PBE predicts that cubic perovskite lanthanum titanium trioxide (NM calculation) has a shear modulus of 64 GPa and a Young's modulus of 171 GPa.
PBE gives InGa3P4 (space group P-4m2, No. 115) a computed smallest direct gap of 1.371 eV.
PBE gives Eu2GdTaO6 (space group P2_1/c, No. 14) a volume of 14 Å³/atom.
r2SCAN gives Mn2SbTe (space group P-6m2, No. 187) a density of 6.37 g/cm³, a cohesive energy of 3.13 eV/atom and a states at Fermi level of 0.32 per eV per atom.
PBE gives Si2CN4 (space group Aea2, No. 41) ((001) biaxial strain, ε = +3.6%) a mean electron effective mass of 0.93 m_e.
r2SCAN gives boron phosphide (space group R3m, No. 160) a density of 2.97 g/cm³, an energy above competing phases of 7 meV/atom and a cohesive energy of 5.27 eV/atom. Experiment gives BP (F-43m) a cohesive energy of 984 kJ/mol (heats of formation). Experiment gives BP (sphalerite, F-43m) a density of 2.9 g/cm³ (low-temperature form).
PBEsol gives W2CSi (space group Pmm2, No. 25) a lowest optical phonon at the zone centre (negative if imaginary) of 109.5 cm⁻¹.
PBE0 gives Cs2LiScCl6 (space group Fm-3m) a computed band gap of 6.2 eV.